crystal  space group  theory  result
Pd₈ZnAl₂  C2/m  DFT-r2SCAN  Pd 4d contribution to N(E_F) in states per eV per Pd atom 0.27; Zn 3d contribution to N(E_F) in states per eV per Zn atom 0.007; Al 3p contribution to N(E_F) in states per eV per Al atom 0.29
Sc₅Ni  C2/m  DFT-r2SCAN  Sc 3d contribution to N(E_F) in states per eV per Sc atom 0.74; Ni 3d contribution to N(E_F) in states per eV per Ni atom 0.40
Nb₃In  P4/mmm  DFT-r2SCAN  Nb 4d contribution to N(E_F) in states per eV per Nb atom 0.58; In 5s contribution to N(E_F) in states per eV per In atom 0.013; In 5p contribution to N(E_F) in states per eV per In atom 0.20
Ho-124 (Ba₂HoCu₄O₈)  -  DFT-r2SCAN  Ba 5d contribution to N(E_F) in states per eV per Ba atom 0.012; Ho 5d contribution to N(E_F) in states per eV per Ho atom 0.005; Cu 3d contribution to N(E_F) in states per eV per Cu atom 0.25; O 2p contribution to N(E_F) in states per eV per O atom 0.13
La₂Ni₂Pd₅In  P4/mbm  DFT-r2SCAN  La 5d contribution to N(E_F) in states per eV per La atom 0.38; La 4f contribution to N(E_F) in states per eV per La atom 0.052; Ni 3d contribution to N(E_F) in states per eV per Ni atom 0.38; Pd 4d contribution to N(E_F) in states per eV per Pd atom 0.14; In 5s contribution to N(E_F) in states per eV per In atom 0.065; In 5p contribution to N(E_F) in states per eV per In atom 0.71
CaPd2GaSi  P4/nmm  DFT-r2SCAN  Ca 3d contribution to N(E_F) in states per eV per Ca atom 0.46; Pd 4d contribution to N(E_F) in states per eV per Pd atom 0.29; Ga 4s contribution to N(E_F) in states per eV per Ga atom 0.059; Ga 4p contribution to N(E_F) in states per eV per Ga atom 0.67; Si 3p contribution to N(E_F) in states per eV per Si atom 0.59
MgAgAu₄Al₂  R3̄m  DFT-r2SCAN  Ag 4d contribution to N(E_F) in states per eV per Ag atom 0.056; Au 5d contribution to N(E_F) in states per eV per Au atom 0.069; Al 3p contribution to N(E_F) in states per eV per Al atom 0.37
Pd₂RhTe₂  Ibam  DFT-r2SCAN  Pd 4d contribution to N(E_F) in states per eV per Pd atom 0.26; Rh 4d contribution to N(E_F) in states per eV per Rh atom 0.37; Te 5s contribution to N(E_F) in states per eV per Te atom 0.021; Te 5p contribution to N(E_F) in states per eV per Te atom 0.30
Ba₂PdGa₁₀  I4/mmm  DFT-r2SCAN  Ba 5d contribution to N(E_F) in states per eV per Ba atom 0.35; Pd 4d contribution to N(E_F) in states per eV per Pd atom 0.12; Ga 4s contribution to N(E_F) in states per eV per Ga atom 0.044; Ga 4p contribution to N(E_F) in states per eV per Ga atom 0.25
Sc₂MnFe₅B₂  P4/mbm  DFT-r2SCAN  Sc 3d contribution to N(E_F) in states per eV per Sc atom 0.22; Mn 3d contribution to N(E_F) in states per eV per Mn atom 0.32; Fe 3d contribution to N(E_F) in states per eV per Fe atom 0.56; B 2p contribution to N(E_F) in states per eV per B atom 0.12
ordered In₀.₇₅Al₀.₂₅  P4/mmm  DFT-r2SCAN  In 5s contribution to N(E_F) in states per eV per In atom 0.12; In 5p contribution to N(E_F) in states per eV per In atom 0.28; Al 3p contribution to N(E_F) in states per eV per Al atom 0.26
FePtSnO₆  P4₂nm  r2SCAN+U  Fe 3d contribution to N(E_F) in states per eV per Fe atom 0.069; Pt 5d contribution to N(E_F) in states per eV per Pt atom 0.70; Sn 5s contribution to N(E_F) in states per eV per Sn atom 0.004; Sn 5p contribution to N(E_F) in states per eV per Sn atom 0.019; O 2p contribution to N(E_F) in states per eV per O atom 0.22
SrPdAl₁₁  C2/m  DFT-r2SCAN  Sr 4d contribution to N(E_F) in states per eV per Sr atom 0.30; Pd 4d contribution to N(E_F) in states per eV per Pd atom 0.18; Al 3p contribution to N(E_F) in states per eV per Al atom 0.23
GdTcRhSi₂  I4̄m2  DFT-r2SCAN  Gd 5d contribution to N(E_F) in states per eV per Gd atom 0.62; Gd 4f contribution to N(E_F) in states per eV per Gd atom 0.033; Tc 4d contribution to N(E_F) in states per eV per Tc atom 1.02; Rh 4d contribution to N(E_F) in states per eV per Rh atom 0.25; Si 3p contribution to N(E_F) in states per eV per Si atom 0.20
La₄As₂SeS  Imma  r2SCAN+rVV10  La 5d contribution to N(E_F) in states per eV per La atom 0.58; La 4f contribution to N(E_F) in states per eV per La atom 0.11; As 4s contribution to N(E_F) in states per eV per As atom 0.001; As 4p contribution to N(E_F) in states per eV per As atom 0.076; Se 4p contribution to N(E_F) in states per eV per Se atom 0.060; S 3p contribution to N(E_F) in states per eV per S atom 0.053
Bi₂PtIrO₈  P2/m  DFT-r2SCAN  Bi 6s contribution to N(E_F) in states per eV per Bi atom 0.14; Bi 6p contribution to N(E_F) in states per eV per Bi atom 0.031; Pt 5d contribution to N(E_F) in states per eV per Pt atom 0.16; Ir 5d contribution to N(E_F) in states per eV per Ir atom 0.30; O 2p contribution to N(E_F) in states per eV per O atom 0.14